We ran r²SCAN+rVV10 on Sr2HgSn (Fm-3m, cubic) and found that its total magnetic moment per atom is 0.00 μB per atom.